Calculated properties

[DFT-r2SCAN] Pd1 Rb2 S1 Se1 (Cmc2₁): volume of the conventional unit cell (Z = 4) = 578.4 Å³